DFT-PBEsol predicts that MgHgZn2S4 [Cm, monoclinic] has a ΔEf of -0.79 eV atom⁻¹.

DFT-r2SCAN predicts that ScPd2Ge [Cmcm] has an unscreened Drude ħω_p of 3.80 eV, a lowest principal unscreened plasma frequency of 2.69 eV, a lowest bulk plasmon energy of 13.39 eV, a solar energy absorption of an opaque layer of 46 %, a fraction of daylight transmitted by a 10-nm-thick film of 27 % and a hyperbolic bandwidth of 0.00 eV.

r2SCAN+U gives Sr2CoTiO6 [Fm-3m, cubic] a conduction-band effective mass of 2.40 m0.

DFT-r2SCAN predicts that HfNbGe [I4/mmm, tetragonal] has an electronic DOS at the Fermi energy of 0.45 per eV per atom.

DFT-r2SCAN gives the (001) surface of CaAuGa [Pnma] (ending in Ca over Au) a surface energy γ of 1.08 J m-2.

DFT-HSE06 predicts that Y2Cu3Ga [Cm, monoclinic] has a N(E) within ~0.2 eV of EF of 0.518 states/eV per atom.

r2SCAN+rVV10 predicts that Ca2PtSb [P21/m, monoclinic] has an average atomic basin volume of calcium from Bader analysis of 14.7 Å3, an average atomic basin volume of platinum from Bader analysis of 36.0 Å3 and an average atomic basin volume of antimony from Bader analysis of 38.2 Å3.

DFT-r2SCAN predicts that La2ScPd4Ga3 [P-4m2, tetragonal] (remark: metallic, and in good metals electrons carry most of the heat) has a Pugh's ratio B/G of 4.91, a longitudinal sound velocity of 3.99 km s⁻¹, a transverse sound velocity of 1.60 km s⁻¹, a mean sound velocity vm of 1.81 km s⁻¹, a characteristic Debye temperature Θ of 197 K and a lower limit of lattice thermal conductivity of 0.54 W/m·K.